Calculated properties

We ran r2SCAN meta-GGA on hexagonal MoO3 in P6_3 and found that its cell volume V is 97.68 Å³ and its number of atoms in the cell is 8.